First-principles data

formula; symmetry; observed; theory; remark; result
NbVMn; Imma; -; DFT (r2SCAN); -; "Néel point 792 K; TMF 1140 K"
FeBO3; #62; FeBO3 (calcite type, R-3c): Néel temperature = 350 K (canted antiferromagnet (weak ferromagnet)); r²SCAN+U; -; "Néel point 309 K; TMF 431 K; θCW -483 K; bandwidth of spin-wave excitations 45 meV; spin-wave velocity vsw (maximum) 15 km s⁻¹"
Ag3OsI2F6; #12; -; DFT (r2SCAN); -; "Néel point 3.4 K; TMF 5.2 K; θCW -6.2 K; bandwidth of spin-wave excitations 0.98 meV; spin-wave velocity vsw (maximum) 0.66 km s⁻¹; slowest magnon speed 0.33 km s⁻¹"
BaMo(BO3)2; #2; -; r²SCAN+U; -; "Néel point 12 K; TMF 22 K; θCW -14 K; bandwidth of spin-wave excitations 7.0 meV; spin-wave velocity vsw (maximum) 3.5 km s⁻¹; slowest magnon speed 0.42 km s⁻¹"
Li5VCl8; Cmmm; -; r²SCAN+U; -; "Néel point 0.77 K; TMF 1.2 K; θCW -1.6 K; bandwidth of spin-wave excitations 0.36 meV; spin-wave velocity vsw (maximum) 0.27 km s⁻¹; slowest magnon speed 0.12 km s⁻¹"
TlTi2F7; #65; -; r²SCAN+U; -; "Néel point 25 K; TMF 62 K; θCW -63 K; bandwidth of spin-wave excitations 32 meV; spin-wave velocity vsw (maximum) 16 km s⁻¹; slowest magnon speed 2.9 km s⁻¹"
Ti6AgIn5; #65; -; DFT (r2SCAN); -; "Néel point 294 K; bandwidth of spin-wave excitations 444 meV; spin-wave velocity vsw (maximum) 32 km s⁻¹"
Y3Fe4Si4; #217; -; DFT (r2SCAN); -; "Néel point 671 K; TMF 828 K; θCW -262 K; bandwidth of spin-wave excitations 291 meV; spin-wave velocity vsw (maximum) 81 km s⁻¹"
NiCo2F6; #136; -; r²SCAN+U; -; "Néel point 39 K; TMF 55 K; θCW -58 K; bandwidth of spin-wave excitations 16 meV; spin-wave velocity vsw (maximum) 3.0 km s⁻¹; slowest magnon speed 1.8 km s⁻¹"
HfMoCr; #74; -; DFT (r2SCAN); The state that began with all its spins parallel has lost its moments, and lies 49 meV per spin above this order in r2SCAN, which is far less than parallel spins do in the model. So its spins don't follow the model, and none of these values can be relied on; "Néel point 477 K; TMF 865 K; θCW -785 K; bandwidth of spin-wave excitations 236 meV; spin-wave velocity vsw (maximum) 85 km s⁻¹"
TlMn(BO3)2; #2; -; r²SCAN+U; -; "Néel point 27 K; TMF 45 K; θCW 3.5 K; bandwidth of spin-wave excitations 9.2 meV; spin-wave velocity vsw (maximum) 2.5 km s⁻¹; slowest magnon speed 0.65 km s⁻¹"
K3FeAs2; Ibam; -; DFT (r2SCAN); -; "Néel point 145 K; TMF 996 K; θCW -1090 K; bandwidth of spin-wave excitations 116 meV; spin-wave velocity vsw (maximum) 57 km s⁻¹; slowest magnon speed 10 km s⁻¹"
Mn2SnS6; #12; -; r²SCAN+rVV10; -; "Néel point 128 K; TMF 286 K; bandwidth of spin-wave excitations 76 meV; spin-wave velocity vsw (maximum) 4.9 km s⁻¹"
NaIrCl6; #15; -; r²SCAN+rVV10; -; "Néel point 64 K; TMF 114 K; θCW -136 K; bandwidth of spin-wave excitations 32 meV; spin-wave velocity vsw (maximum) 22 km s⁻¹; slowest magnon speed 7.2 km s⁻¹"
KMnScTe3; Cmcm; -; DFT (r2SCAN); -; "Néel point 137 K; TMF 270 K; θCW -336 K; bandwidth of spin-wave excitations 33 meV; spin-wave velocity vsw (maximum) 21 km s⁻¹; slowest magnon speed 0.39 km s⁻¹"
Sr2CuCrO3S; #129; -; DFT (r2SCAN); -; "Néel point 24 K; TMF 62 K; θCW -85 K; bandwidth of spin-wave excitations 11 meV; spin-wave velocity vsw (maximum) 4.4 km s⁻¹"
MgCoF4; I41md; -; r²SCAN+U; -; "Néel point 5.3 K; TMF 12 K; θCW -19 K; bandwidth of spin-wave excitations 2.1 meV; spin-wave velocity vsw (maximum) 0.63 km s⁻¹"
KOsF8; #129; -; DFT (r2SCAN); -; "Néel point 5.4 K; TMF 12 K; θCW -9.1 K; bandwidth of spin-wave excitations 6.8 meV; spin-wave velocity vsw (maximum) 4.1 km s⁻¹; slowest magnon speed 1.2 km s⁻¹"
Cs2MnP4O12; #14; -; r²SCAN+U; -; "Néel point 0.82 K; TMF 4.0 K; θCW -3.9 K; bandwidth of spin-wave excitations 0.34 meV; spin-wave velocity vsw (maximum) 0.19 km s⁻¹; slowest magnon speed 0.07 km s⁻¹"
RbGd2CuS4; Cmcm; -; DFT (r2SCAN); -; "Néel point 9.1 K; TMF 14 K; θCW -18 K; bandwidth of spin-wave excitations 1.1 meV; spin-wave velocity vsw (maximum) 0.57 km s⁻¹; slowest magnon speed 0.33 km s⁻¹"
BaNiFeF7; #9; -; r²SCAN+U; -; "Néel point 33 K; TMF 118 K; θCW -118 K; bandwidth of spin-wave excitations 14 meV; spin-wave velocity vsw (maximum) 4.1 km s⁻¹; slowest magnon speed 1.8 km s⁻¹"
vivianite-type Ni3(PO4)2·8H2O; -; -; r²SCAN+U+rVV10; -; "Néel point 7.2 K; TMF 13 K; θCW -2.6 K; bandwidth of spin-wave excitations 5.0 meV; spin-wave velocity vsw (maximum) 1.3 km s⁻¹; slowest magnon speed 0.63 km s⁻¹"
Mg2TaWO6; #146; -; r²SCAN+U; -; "Néel point 17 K; TMF 21 K; θCW -24 K; bandwidth of spin-wave excitations 3.8 meV; spin-wave velocity vsw (maximum) 2.7 km s⁻¹; slowest magnon speed 1.6 km s⁻¹"
Tl2FeVF6; #139; -; r²SCAN+U; -; "Néel point 26 K; TMF 37 K; θCW 2.9 K; bandwidth of spin-wave excitations 8.5 meV; spin-wave velocity vsw (maximum) 1.5 km s⁻¹; slowest magnon speed 1.2 km s⁻¹"